post-perovskite MgGeO3 (Cmcm), interstitial H
functional: HSE06
remark: further charges may be stable
(0/+) thermodynamic transition level above the valence band edge: 4.72 eV
(0/+) thermodynamic transition level below the conduction band edge: 0.01 eV